crystal	symmetry	system	theory	result
Ti6MoSn	#200	-	MS1	cell volume per atom 17.3 Å3/atom
LuCrCoSi2	#129	j: 0.78, double counting: fixed, bands: pbesol, kelvin: 600	PBEsol+DMFT at 600 K with J = 0.78 eV and a fixed double counting, paramagnetic	Eg (DMFT, paramagnetic) 0.0 eV; largest long-lived local moment of the paramagnet along a single axis from dynamical mean-field theory 2.60 Bohr magnetons; largest instantaneous local magnetic moment along one axis from DMFT 3.15 Bohr magnetons
C12H14MnN4O14	#2	at a pressure of 1.5 GPa	rVV10	maximum local spin moment 3.283 Bohr magnetons
Ti3Mn3GeSi2	#189	-	r2SCAN	mean atoms-in-molecules (AIM) basin volume for Ti 10.8 Å3; mean atoms-in-molecules (AIM) basin volume for Mn 13.5 Å3; mean atoms-in-molecules (AIM) basin volume for Ge 18.8 Å3; mean atoms-in-molecules (AIM) basin volume for Si 20.2 Å3
ScRhCuGa	#216	-	r2SCAN	cell volume per atom 14.8 Å3/atom
Ba3Bi2RuO9	#2	-	r2SCAN	electron band mass 0.82 m₀
CaCu3Ga2Sb2O12	#201	-	HSE06	theoretical VBM–CBM gap 3.58 eV
TaB	Cmcm	-	r2SCAN	N_5d(EF) of Ta in states/(eV·Ta atom) 0.35; N_2p(EF) of B in states/(eV·B atom) 0.043
Mn5In3O12	#1	-	r2SCAN+U	net magnetic moment μ 1.00 Bohr magnetons per atom
Cd5ZnTe3SSe2	#8	-	HSE06	cell volume per atom 30.3 Å3/atom
ScTiPd2	#123	-	r2SCAN+rVV10	cell volume per atom 16.7 Å3/atom
Hf5ZrAl3	#193	-	r2SCAN	maximum ρλ over the transport axes 17.5 ×10⁻¹⁶ Ω m²